Calculated properties

cubic GaAs(111)B/cubic AlP(111)A, coincidence cell 3 by r2SCAN+rVV10 -> separation work 2.53 J/m2, closest atomic contact across the interface 2.36 angstrom
InSb3N2As2 (P3m1) by HSE06 -> cell volume per atom 28.4 Å³ per atom